{"compound": "(110)-oriented Tl₄La₃Na surface", "space_group": "Im3̄m", "method": "RPBE", "remark": "on the LaTl side of (110), next to La and Tl, at a higher saddle than the lowest, with the bond at 1.36 Å", "DFT-RPBE transition state energy for dissociative chemisorption of N₂ [eV]": 0.07}